Compound & Symmetry & System & Theory & V$_{RPBE}$ [Å³ per atom] & ΔE$_{f}$ (RPBE) [eV/atom] \\
\hline
orthorhombic Sc$_{4}$Bi$_{3}$Se & Cmmm & compare: mixture & RPBE & 26.53 & -0.831 \\